DFT results

SnTaS2Se2 [P3m1]
functional: PBE+D3(BJ)
unit cell volume: 128.6 Å³
number of atoms in the cell: 6

LiScAuGa [F-43m]
functional: LDA
cell volume: 247.5 Å³
number of formula units Z: 4

Al2SbAs [P-4m2]
functional: PBE
unit cell volume: 106.9 Å³
number of formula units Z: 1

CeCoIn5 [P4/mmm]
functional: BLYP
unit cell volume: 175.8 Å³
number of atoms in the cell: 7

Ba5Ag4Ge4 [Immm]
functional: PBE
unit-cell volume (Z = 2): 801.6 Å³
volume per atom: 30.83 Å³

Zr3SeS2 [R32]
functional: LDA
unit cell volume (hexagonal axes, Z = 3): 319.4 Å³

Al(NH3)3Cl3 [P-1]
functional: r2SCAN+rVV10
cell volume V: 341.1 Å³
number of formula units Z: 2

GdGa3O6 [R3]
functional: SevenNet-l3i5 (machine-learned potential)
unit-cell volume (hexagonal axes, Z = 3): 336.4 Å³